Computed values

1. Br6 Ca1 Ge2 in C2/m: r2SCAN+rVV10 mean Bader charge (Ca) 1.54 e, mean Bader charge (Ge) 1.00 e, mean Bader charge (Br) -0.59 e
2. C14H18N4O3 in P-1: r2SCAN+rVV10 mean Bader charge (C) 0.44 e, mean Bader charge (H) 0.14 e, mean Bader charge (O) -1.16 e, mean Bader charge (N) -1.32 e